Calculated properties

Calculations on Br12 Cd5 Mn1 in C2/m, no. 12 with r²SCAN+U+rVV10 yield a first-neighbor distance r(Mn–Br) of 2.71 angstrom and a first-neighbor distance r(Cd–Br) of 2.78 angstrom.
Calculations on Al9 Ga2 La3 in Immm, no. 71 with DFT-r2SCAN yield a first-neighbor distance r(Ga–Al) of 2.62 angstrom, a d$_{NN}$(Al–Al) of 2.67 angstrom, a first-neighbor distance r(La–Ga) of 3.22 angstrom and a first-neighbor distance r(La–Al) of 3.26 angstrom.
With DFT-r2SCAN, we obtain for Al1 Bi1 La14 in P4/mmm, no. 123 a first-neighbor distance r(La–Al) of 3.55 angstrom, a d$_{NN}$(La–La) of 3.56 angstrom and a first-neighbor distance r(La–Bi) of 3.64 angstrom.
With r²SCAN+rVV10, we obtain for F4 Sn1 in Cmmm, no. 65 a first-neighbor distance r(Sn–F) of 1.90 angstrom.